DFT results

At the HSE06@PBE level, a two-dimensional crystal of InTe (same cell size and shape as InSe) shows a calculated smallest direct gap of 2.528 eV.